Q: What does DFT-PBE give for Eu2Lu4Zn3Al3 (space group I4/mmm)?
A: The cell volume V (24 atoms) is 557.5 Å³ and the volume per atom is 23.23 Å³.